Crystal; Symmetry; Functional; Result
SrMgIrO6; P312; HSE06; largest unsigned sphere-projected magnetic moment among iridium sites 0.35 μ_B
NiTi(PO4)2; R3; HSE06; largest unsigned sphere-projected magnetic moment among nickel sites 1.77 μ_B